First-principles data

1. Cu4Mo5O17 (P-1): r2SCAN bulk modulus K 86 GPa
2. PbSb2S4 (R-3m): rVV10 (remark: without LO-TO splitting) highest-frequency Γ mode without LO–TO splitting 254 cm-1
3. AgNiAuO4 (Imma): r2SCAN+U Ni local moment 1.62 μB, Au local moment -0.05 μB
4. Cr3Mo3Ge2 (R32), SL with (m, n) = (1, 1): HSE06 ΔEf 0.30 eV atom⁻¹
5. Tl3Fe2S4 (Pnma): r2SCAN shifted to the HSE06 gap n(0) 2.75, high-frequency dielectric constant 7.56, refractive index at 589 nm 3.21, Δn (long-wavelength limit) 0.231, Δn at 589 nm 0.430, direct-transition absorption onset at α = 1 × 10⁴ cm⁻¹ 2.20 eV
6. Ni2As (Fm-3m): HSE06 lowest q = 0 optical phonon frequency ν_opt (minus sign if imaginary) 195.8 cm-1
7. TiSe2(0001) (P-3m1)/CuMnAs(110) (P4/nmm) interface: r2SCAN+rVV10 work of separation 1.02 J/m², minimum atom–atom distance between film and substrate 2.45 Å, Φ(TiSe2) − Φ(CuMnAs) 1.41 eV
8. BaIr6Ga12 (R-3m): r2SCAN Fermi-level DOS projected onto Ba 5d orbitals (per eV per Ba atom) 0.22, Fermi-level DOS projected onto Ir 5d orbitals (per eV per Ir atom) 0.27, Fermi-level DOS projected onto Ga 4s orbitals (per eV per Ga atom) 0.035, Fermi-level DOS projected onto Ga 4p orbitals (per eV per Ga atom) 0.20
9. URuAl5 (P4/mmm): GAM (remark: not the ground state; doubtful) volume 18.0 Å³ per atom
10. Cr3O4 (I41/amd): r2SCAN+U bulk modulus K 171 GPa
11. Cu2ZrP2 (P-3m1): r2SCAN lowest q = 0 optical phonon frequency ν_opt (minus sign if imaginary) 107.7 cm-1
12. C6H4BrNO (P21/c): r2SCAN+SOC valence-band spin-splitting energy 0.00 meV, valence-band spin-splitting constant 0.00 eV Å, CB spin splitting 0.00 meV, coefficient α of the linear-in-k spin splitting in the conduction band 0.00 eV Å
13. FeMgIn3 (Pm-3m): PBEsol (remark: not the ground state; doubtful; without LO-TO splitting) highest-frequency Γ mode without LO–TO splitting 303 cm-1
14. TiMnAu6 (P4/mmm): r2SCAN density of electronic states g(E) within roughly 0.2 eV on either side of the Fermi level 0.608 states/eV per atom, DOS spin polarization near EF 11.99 %, max. atomic spin moment ms 4.360 μB
15. C17H13ClO6 (P-1): r2SCAN+rVV10 shifted to the HSE06 gap direct-transition absorption onset at α = 1 × 10⁴ cm⁻¹ 4.97 eV, calculated E_onset − Eg 0.04 eV, direct-transition absorption onset at α = 10 × 10⁴ cm⁻¹ 5.38 eV, α at 589 nm (direct transitions only) 0.00 per μm, ideal solar cell efficiency for a 0.5 μm thick absorber with direct absorption only 0.0 %
16. MgFe2NbO6 (P1): r2SCAN+U occupation n_3d per Fe atom 5.9, iron 3d band centre (filled states only, valence band top at zero) -4.94 eV, occupation n_4d per Nb atom 2.5, niobium 4d band centre (filled states only, valence band top at zero) -5.46 eV, occupation n_2p per O atom 5.1, oxygen 2p band centre (filled states only, valence band top at zero) -4.03 eV